First-principles data

Q: What does EV93 give for CsHSe (space group P21/m)?
A: The ⟨ε∞⟩ is 2.758 and the n_avg (long-wavelength limit, mean over directions) is 1.661.